Mg2CdAs2 (P-3m1) / DFT-r2SCAN / net spin moment 0.00 μ_B/atom
BiCe2Tl3Se6 (C2/m) / r2SCAN+rVV10 / net spin moment 0.00 μ_B/atom
AlNiPt2Co2 (C2/m), +1.5% uniaxial strain parallel to [001] / DFT-r2SCAN (remark: doubtful: the cells may be in different spin or electronic states, so their differences needn't come from the stated change) / net spin moment 0.73 μ_B/atom
Zn7Hf3Sr2 (R-3m) / r2SCAN+rVV10 (remark: the magnetic order is undecided) / net spin moment 0.03 μ_B/atom
KYbW2O8 (C2/c) / rVV10 / net spin moment 0.08 μ_B/atom
AgCo7Ta4 (R-3m), -2% uniaxial strain parallel to [1-100] / DFT-r2SCAN / net spin moment 0.93 μ_B/atom
Cs4NiPdSbP3 (P21/m) / DFT-r2SCAN / net spin moment 0.00 μ_B/atom
CuLiO2 (Fd-3m) / r2SCAN+U+rVV10 / net spin moment 0.50 μ_B/atom
TiCs3Te3 (C2/m) / r2SCAN+rVV10 / net spin moment 0.00 μ_B/atom
KSi2As3 (C2/c) / DFT-r2SCAN / net spin moment 0.00 μ_B/atom
Pd6MnNb (P4/mmm) / DFT-r2SCAN / net spin moment 0.58 μ_B/atom
Ni2FeNb (I4/mmm) / DFT-r2SCAN / net spin moment 0.55 μ_B/atom
GaCu2Mn (Fm-3m) / DFT-HSE06 / net spin moment 1.02 μ_B/atom
Ca3CdO4 (Imm2) / DFT-HSE06 / net spin moment 0.00 μ_B/atom
RhCo4Ni4S8 (F-43m) / DFT-r2SCAN / net spin moment 0.00 μ_B/atom
Pd3Ni3V2 (Pmmm), superlattice with a 1 + 1 repeat / BEEF-vdW / net spin moment 0.06 μ_B/atom
MnAg2 (Immm) / DFT-r2SCAN (remark: the magnetic order is undecided) / net spin moment 1.42 μ_B/atom
TlCuF6 (R-3) / r2SCAN+U / net spin moment 0.00 μ_B/atom
Nb3TiS4Se4 (P3m1), under 6 GPa pressure / rVV10 / net spin moment 0.06 μ_B/atom
Cu5Ag4Ru (P3m1) / DFT-PBEsol (remark: doubtful) / net spin moment 0.03 μ_B/atom
V4Cu3S8 (Cm) / DFT-r2SCAN / net spin moment 0.47 μ_B/atom
Al7CoTa2Ti2 (Imm2), (001) biaxial strain, ε = -1% / SOGGA / net spin moment 0.04 μ_B/atom
LaBiTc2O10 (P1) / r2SCANh / net spin moment 0.00 μ_B/atom
WFeBa2O6 (Immm) / r2SCAN+U / net spin moment 0.00 μ_B/atom